DFT results

Within DFT-HSE06, trigonal tantalum chromium tungsten carbide Ta3CrW2C3 (P3m1) (lattice parameters set to Ta3NbW2C3 values) is found to have a N(E) within ~0.2 eV of EF of 0.294 states/eV per atom. The (11-20) surface of MgZnIn (P-6m2) (13.9 Å film) was studied in r²SCAN+SOC, where its N(E) within ~0.2 eV of EF equals 0.389 states/eV per atom. Within DFT-r2SCAN, hexagonal intermetallic TaNi7 (P-6m2) (remark: doubtful: the average over energy may be far from the value at the Fermi level itself, and can even change the other way) is found to have a N(E) within ~0.2 eV of EF of 1.413 states/eV per atom. Within BLYP, YSc2InAs (P4/mmm) is found to have a N(E) within ~0.2 eV of EF of 0.562 states/eV per atom. BaSi2 (P6/mmm) (+0.5% uniaxial strain along [11-20]) was studied in PBEsol+SOC, where its N(E) within ~0.2 eV of EF equals 0.600 states/eV per atom and its ⟨vF⟩ equals 5.600 10⁵ m/s. Within DFT (LDA), monoclinic ordered Co2AlSi1.5Ge0.5 (Cm) (at 10 gigapascals) is found to have a N(E) within ~0.2 eV of EF of 0.280 states/eV per atom. Within DFT-r2SCAN, orthorhombic intermetallic BaAg2AlSn (Imm2) is found to have a N(E) within ~0.2 eV of EF of 0.371 states/eV per atom, a direction-averaged Drude plasma frequency of 4.322 eV and an orientation-averaged ρλ product of 21.90 10⁻¹⁶ Ω m². trigonal titanium aluminum silicide TiAlSi (P3212) was studied in rSCAN, where its N(E) within ~0.2 eV of EF equals 0.677 states/eV per atom. Within AM05, cubic intermetallic La7In (Fm-3m) (+1.5% [110] uniaxial strain) is found to have a N(E) within ~0.2 eV of EF of 1.273 states/eV per atom, a strain energy of 1.091 meV atom⁻¹ and a σ_uniaxial (tensile > 0) of 0.666 GPa. Within DFT (LDA), tetragonal intermetallic Ti2Co4AlIr (P4/mmm) is found to have a N(E) within ~0.2 eV of EF of 0.832 states/eV per atom. Within DFT-HSE06, C15 Ni2Sc (+1% [001] uniaxial strain) is found to have a N(E) within ~0.2 eV of EF of 0.453 states/eV per atom. Within HSE12+SOC, orthorhombic intermetallic HfIrCu (Cmcm) (biaxial ε∥ = +1.6%, (010) plane) is found to have a N(E) within ~0.2 eV of EF of 0.364 states/eV per atom, a strain energy of 6.758 meV atom⁻¹ and a direction-averaged in-plane stress σip (positive for tension) of 4.193 GPa. TaTi2W3 (P4/mmm) was studied in SCAN, where its N(E) within ~0.2 eV of EF equals 1.288 states/eV per atom. Within optB88-vdW, tetragonal intermetallic Hf5Zn2Al (I4/mmm) is found to have a N(E) within ~0.2 eV of EF of 0.843 states/eV per atom. trigonal strontium bismuth selenide SrBi2Se6 (P-31m) was studied in rMGGAC, where its N(E) within ~0.2 eV of EF equals 0.441 states/eV per atom. Within DFT-r2SCAN, rhombohedral niobium molybdenum gallium germanide Nb3Mo3GaGe (R3) is found to have a N(E) within ~0.2 eV of EF of 0.595 states/eV per atom, a Hill-averaged shear modulus GH of 107.0 GPa, a Hill-averaged Young's modulus of 274.7 GPa, a c11 of 350.4 GPa, a c12 of 137.5 GPa and a c13 of 150.1 GPa.